| Compound | Space group | Theory | Result |
|---|---|---|---|
| K7NaS4 | P-43m, cubic | LDA | V/N 30 Å³/atom |
| KLiAl2Sb2 | P3m1, trigonal | r2SCAN | average electron effective mass 0.35 m0 |